DFT results

## TlAsBr3 [C2/m]
r2SCAN+rVV10 results
average QTAIM atomic volume of Tl: 32.0 Å³
average QTAIM atomic volume of As: 24.6 Å³
average QTAIM atomic volume of Br: 37.3 Å³